Simulation summary

Compound; Space group; Case; Theory; Result
Y2Ge2O7 (yttrium digermanate); P43212, #96; -; a learned potential, harmonic, on a structure that the potential relaxed and DFT didn't; "upper-to-lower edge frequency ratio of the lowest phonon band gap (machine-learning potential, 1 if no gap) 1.22; E_ZP (ML potential) 72.7 meV per atom; vibrational entropy at 298 K from a machine-learning potential 204 J/(mol K)"
ZrCr2ZnSe6; Pmc21, #26; -; PET-OMat, harmonic, on a structure that the potential relaxed and DFT didn't; "upper-to-lower edge frequency ratio of the lowest phonon band gap (machine-learning potential, 1 if no gap) 1; E_ZP (ML potential) 29.4 meV per atom; vibrational entropy at 298 K from a machine-learning potential 349 J/(mol K)"
Sc2Mo3GeB2; I-42m; element: Ge; a learned potential, harmonic, on a structure that the potential relaxed and DFT didn't; "upper-to-lower edge frequency ratio of the lowest phonon band gap (machine-learning potential, 1 if no gap) 1.05; E_ZP (ML potential) 55.5 meV per atom; vibrational entropy at 298 K from a machine-learning potential 172.0 J/(mol K); Ge phonon band center (MLIP) 204 cm^-1; one-dimensional root-mean-square displacement of germanium at 298 K (MLIP) 0.062 angstrom"
Ba2Al2Se5; C2/c; -; PET-MAD, harmonic, on a structure that the potential relaxed and DFT didn't; "upper-to-lower edge frequency ratio of the lowest phonon band gap (machine-learning potential, 1 if no gap) 1.19; E_ZP (ML potential) 29.6 meV per atom; vibrational entropy at 298 K from a machine-learning potential 357.3 J/(mol K)"
Ta3W2B5; C2/c; -; a learned potential, harmonic, on a structure that the potential relaxed and DFT didn't; "upper-to-lower edge frequency ratio of the lowest phonon band gap (machine-learning potential, 1 if no gap) 2.09; E_ZP (ML potential) 68.9 meV per atom; vibrational entropy at 298 K from a machine-learning potential 192 J/(mol K)"
CuWSi; C2/m, #12; -; PET-MAD, harmonic, on a structure that the potential relaxed and DFT didn't; "upper-to-lower edge frequency ratio of the lowest phonon band gap (machine-learning potential, 1 if no gap) 1.03; E_ZP (ML potential) 39.1 meV per atom; vibrational entropy at 298 K from a machine-learning potential 84.9 J/(mol K)"
Ga16PtCa7Se16S16; P2, #3; element: Pt; a learned potential, harmonic, on a structure that the potential relaxed and DFT didn't; "upper-to-lower edge frequency ratio of the lowest phonon band gap (machine-learning potential, 1 if no gap) 1.04; E_ZP (ML potential) 35.2 meV per atom; vibrational entropy at 298 K from a machine-learning potential 1803 J/(mol K); Pt phonon band center (MLIP) 118 cm^-1; one-dimensional root-mean-square displacement of platinum at 298 K (MLIP) 0.087 angstrom"
CaAg2; Imma; -; a learned potential, harmonic, on a structure that the potential relaxed and DFT didn't; "upper-to-lower edge frequency ratio of the lowest phonon band gap (machine-learning potential, 1 if no gap) 1; E_ZP (ML potential) 21.1 meV per atom; vibrational entropy at 298 K from a machine-learning potential 129.3 J/(mol K)"
NbNi2Si; P63/mmc, #194; -; PET-MAD, harmonic, on a structure that the potential relaxed and DFT didn't; "upper-to-lower edge frequency ratio of the lowest phonon band gap (machine-learning potential, 1 if no gap) 1.4; E_ZP (ML potential) 39.8 meV per atom; vibrational entropy at 298 K from a machine-learning potential 110.0 J/(mol K)"
ordered Sc0.8Al0.2N; I4/m, #87; -; PET-MAD, harmonic, on a structure that the potential relaxed and DFT didn't; "upper-to-lower edge frequency ratio of the lowest phonon band gap (machine-learning potential, 1 if no gap) 1; E_ZP (ML potential) 72.0 meV per atom; vibrational entropy at 298 K from a machine-learning potential 30.6 J/(mol K)"
Ti3O3N2; Cmcm, #63; -; a learned potential, harmonic, on a structure that the potential relaxed and DFT didn't; "upper-to-lower edge frequency ratio of the lowest phonon band gap (machine-learning potential, 1 if no gap) 1; E_ZP (ML potential) 77.6 meV per atom; vibrational entropy at 298 K from a machine-learning potential 121.6 J/(mol K)"
MoSiO5; P4/n, #85; -; PET-MAD, harmonic, on a structure that the potential relaxed and DFT didn't; "upper-to-lower edge frequency ratio of the lowest phonon band gap (machine-learning potential, 1 if no gap) 1.09; E_ZP (ML potential) 85.3 meV per atom; vibrational entropy at 298 K from a machine-learning potential 113.4 J/(mol K)"
NiHf2GeTe5; R-3m; -; PET-OMat, harmonic, on a structure that the potential relaxed and DFT didn't; "upper-to-lower edge frequency ratio of the lowest phonon band gap (machine-learning potential, 1 if no gap) 1.11; E_ZP (ML potential) 20.7 meV per atom; vibrational entropy at 298 K from a machine-learning potential 394.2 J/(mol K)"
Mo5O12; Pbcn; -; a learned potential, harmonic, on a structure that the potential relaxed and DFT didn't; "upper-to-lower edge frequency ratio of the lowest phonon band gap (machine-learning potential, 1 if no gap) 1.04; E_ZP (ML potential) 71.2 meV per atom; vibrational entropy at 298 K from a machine-learning potential 362 J/(mol K)"
CrCaP2O7; P-1, #2; element: Ca; a learned potential, harmonic, on a structure that the potential relaxed and DFT didn't; "upper-to-lower edge frequency ratio of the lowest phonon band gap (machine-learning potential, 1 if no gap) 1.04; E_ZP (ML potential) 92.4 meV per atom; vibrational entropy at 298 K from a machine-learning potential 179 J/(mol K); Ca phonon band center (MLIP) 203 cm^-1"
ZrRhTe4; Pmn21, #31; -; PET-MAD, harmonic, on a structure that the potential relaxed and DFT didn't; "upper-to-lower edge frequency ratio of the lowest phonon band gap (machine-learning potential, 1 if no gap) 1.05; E_ZP (ML potential) 23.2 meV per atom; vibrational entropy at 298 K from a machine-learning potential 244.2 J/(mol K)"